Simulation summary

compound & symmetry & case & theory & remark & result \\
\hline
NaIn(CO3)2 & #148 & - & r2SCAN+SOC & - & valence spin splitting 0.00 meV; valence spin splitting coefficient α 0.00 eV Å; conduction spin splitting 0.00 meV; conduction spin splitting coefficient α 0.00 eV Å \\
Li2Sn2Te3 & #164 & H interstitial (H_i) & the study of a defect (r2SCAN, against HSE06's band edges) & - & defect's formation energy in mid-gap, under the growth that favours it 1.52 eV \\
YZr5P6 & C2/m & - & DFT (r2SCAN) & - & elastic constant (C11) 232 GPa; elastic constant (C12) 68.2 GPa; elastic constant (C13) 96.6 GPa; elastic constant (C22) 234 GPa; elastic constant (C23) 96.3 GPa; elastic constant (C33) 204 GPa \\
ordered Mg0.125Zn0.875Se & #216 & La-on-Mg substitution (LaMg) & r2SCAN with HSE06 band edges & - & transition level above valence band (+1/0) 2.47 eV; transition level below conduction band (+1/0) 0.02 eV \\
SrGa3Al4 & P4/mmm & Sn substituting for Al, 1 in 16 & r2SCAN-L & doubtful: it includes the strain energy of another functional's geometry & substitution energy 0.66 eV \\
C8H15NO6 & #1 & - & r2SCAN+rVV10 shifted to the HSE06 gap & - & refractive index at long wavelengths 1.57; electronic permittivity 2.46; refractive index at 589 nm 1.58; birefringence at long wavelengths 0.094; birefringence at 589 nm 0.100; Abbe number 62 \\
Ba3Al2In4 & #12 & keeping the Sr3Al2In4 lattice & hybrid DFT (HSE06) & - & computed band gap 0.00 eV \\
Ca2FeMoO6 & P21/c & - & r2SCAN+U & - & bulk over shear modulus 2.29; longitudinal sound speed 7.11 km/s; transverse sound speed 3.73 km/s; mean sound speed 4.18 km/s; Debye temperature 548 K; minimum lattice thermal conductivity 1.6 W/(m K) \\